Calculated properties

According to DFT-r2SCAN, MnPt4Cu4 [I4/mmm, #139] has a volume-specific absorption cross-section σ_abs/V of a small sphere in H₂O (400–700 nm) of 15 μm²/μm³ and a volume-specific absorption cross-section σ_abs/V of a small sphere in H₂O (700–1350 nm) of 4.4 μm²/μm³.

At the DFT-r2SCAN level, LaAgIn3 [I4mm] shows a volume-specific absorption cross-section σ_abs/V of a small sphere in H₂O (400–700 nm) of 12 μm²/μm³ and a volume-specific absorption cross-section σ_abs/V of a small sphere in H₂O (700–1350 nm) of 4.1 μm²/μm³.

At the DFT-r2SCAN level, Ca4Al3Si [Pmm2] shows a volume-specific absorption cross-section σ_abs/V of a small sphere in H₂O (400–700 nm) of 23 μm²/μm³ and a volume-specific absorption cross-section σ_abs/V of a small sphere in H₂O (700–1350 nm) of 7.3 μm²/μm³.

According to DFT-r2SCAN, HfNiRhZn [F-43m, #216] has a volume-specific absorption cross-section σ_abs/V of a small sphere in H₂O (400–700 nm) of 15 μm²/μm³ and a volume-specific absorption cross-section σ_abs/V of a small sphere in H₂O (700–1350 nm) of 7.6 μm²/μm³.